Computed values

crystal  symmetry  method  volume of the unit cell (24 atoms) [Å³]
orthorhombic KBeVSe<sub>3</sub>  Cmcm, No. 63  r²SCAN  542.6